With r2SCAN + SOC, we obtain for p-type transport in hexagonal GST (remark: The undoped crystal's own electrons and holes change the coefficient by 10 μV/K or more up to 10¹⁸ per cm³ at 300 K, up to 10¹⁹ at 600 K and up to 10²⁰ at 900 K, and the second set's often at heavier doping and lower temperature too. Those values hang on the gap, and on giving electrons and holes the same relaxation time. r2SCAN usually makes a gap too narrow. HSE06 gives these bands a gap of 0.25 eV) a Seebeck coefficient at 600 K (doping 1e+18 per cm³) of 122 μV/K, a Seebeck coefficient at 600 K (doping 1e+19 per cm³) of 228 μV/K and a Seebeck coefficient at 600 K (doping 1e+20 per cm³) of 178 μV/K. With r2SCAN+rVV10, we obtain for Zr3Se4Te2 in P-3m1 a lowest optical phonon at the zone centre (negative if imaginary) of 20.38 cm⁻¹. Calculations on a 2D form of SnS2 (tin disulfide) with rSCAN yield a computed smallest direct gap of 2.218 eV. Calculations on tetragonal Rh2NiFe5 in I4/mmm with r2SCAN meta-GGA yield a log moment slope with log volume of 0.39 and a hydrostatic bulk modulus of 198 GPa. Calculations on orthorhombic PbSnAg6Ba2 in Amm2 with optB86b-vdW yield a density of states within about 0.4 eV of the Fermi level of 0.462 states/eV per atom. With r2SCAN meta-GGA, we obtain for monoclinic CuAgCaCl4 in C2/m a computed least direct gap of 2.35 eV. With r2SCAN meta-GGA, we obtain for rhombohedral PdMg3Ca2 in R-3m a nearest neighbours (Mg–Pd) of 2.94 Å and a nearest neighbours (Ca–Mg) of 3.40 Å. Calculations on Ag3CrF8 in C222 with r2SCAN+U yield a density of 4.49 g/cm³. With r2SCAN meta-GGA, we obtain for MnPt3Ni4 in P4/mmm (+1% biaxial strain in the (001) plane) (remark: not the ground state) a density of states within about 0.2 eV of the Fermi level of 0.798 states/eV per atom, a spin polarisation near the Fermi level of -58.45 % and a largest spin moment on one atom of 3.777 μB. With r2SCAN + SOC, we obtain for monoclinic PdSeO4 (palladium selenate) in C2/c (remark: The undoped crystal's own electrons and holes change the coefficient by 10 μV/K or more up to 10¹⁸ per cm³ at 900 K, and the second set's often at heavier doping and lower temperature too. Those values hang on the gap, and on giving electrons and holes the same relaxation time. r2SCAN usually makes a gap too narrow. HSE06 gives these bands a gap of 3.26 eV; The holes are so heavy that they may hop rather than move in bands, which the calculation assumes) a undoped carriers of each sign (900 K) of 9e+16 per cm³. Calculations on YMnRhSi2 in I-4m2 with r2SCAN meta-GGA yield a largest spin moment within a sphere of 3.29 μB. With HSE06+D3, we obtain for Be4PoTe3 in I-42m a computed least direct gap of 2.37 eV, a computed band gap with spin-orbit coupling of 1.69 eV and a density of 5.98 g/cm³. Calculations on monoclinic NiMgF5 in P21/c with r2SCAN+U yield an elastic constant (C11) of 104 GPa, an elastic constant (C12) of 70.6 GPa, an elastic constant (C13) of 31.9 GPa, an elastic constant (C22) of 170 GPa, an elastic constant (C23) of 47.5 GPa and an elastic constant (C33) of 110 GPa. Calculations on orthorhombic Fe5ZrB2 in Immm (in the ferromagnetic phase) with HSE06 hybrid DFT (remark: doubtful: it includes the strain energy of another functional's geometry) yield a formation energy of -0.19 eV per atom. With r2SCAN meta-GGA, we obtain for tetragonal Cr3V5 in P4/mmm a density of 6.75 g/cm³. Calculations on trigonal Ga3Cu8Sc in P3m1 with r2SCAN meta-GGA yield a unscreened plasma energy of free electrons of 3.93 eV, a least unscreened plasma energy over polarisations of 3.76 eV, a lowest plasmon of 14.06 eV, a plasmonic quality −ε1/ε2 at 633 nm of 0.72, a sunlight absorbed by an opaque piece of 28 % and a daylight through a 10 nm film of 18 %. With r2SCAN meta-GGA, we obtain for Y2HfNiCu2Al3 in Amm2 a mean interband ε2 from 800 to 2500 nm of 30. With r2SCAN meta-GGA, we obtain for rhombohedral AgCo3Ru in R3m (pressurized to 2 GPa) a net magnetic moment of 1.34 μB per atom. Calculations on cubic Ir2Sr in Fd-3m with r2SCAN meta-GGA yield a net magnetic moment of 0.16 μB per atom. With r2SCAN meta-GGA, we obtain for tetragonal CuPaGeO in P4/nmm an electrons per atom (filled shells, Ge 4s) of 1.3, a band centre from the Fermi level (filled shells, Ge 4s) of -9.02 eV, an electrons per atom (filled shells, Ge 4p) of 3.1, a band centre from the Fermi level (filled shells, Ge 4p) of -2.90 eV, an electrons per atom (filled shells, O 2p) of 4.6 and a band centre from the Fermi level (filled shells, O 2p) of -6.29 eV. Experimentally, ZnInGaO4 (R-3m) has a band gap of 3.5 eV (single crystal). Calculations on orthorhombic ZnInGaO4 (indium gallium zinc oxide) in Imma with HSE06 hybrid DFT yield a computed least direct gap of 3.38 eV. Calculations on orthorhombic AlGaMgS4 in Imma with r2SCAN meta-GGA yield an electron mass (along a) of 0.16 m_e, an electron mass (along c) of 0.21 m_e and an electron mass (along b) of 0.27 m_e. Calculations on a (1 1 0) slab of monoclinic AgSrO2 in C2/m (14.3 Å thick film) with GGA-PBEsol yield a surface energy of 1.34 J/m². With r2SCAN meta-GGA, we obtain for trigonal SnZn6Ca2 in P-3m1 a mean Bader basin volume (Ca) of 14.6 Å³, a mean Bader basin volume (Zn) of 19.0 Å³ and a mean Bader basin volume (Sn) of 31.1 Å³.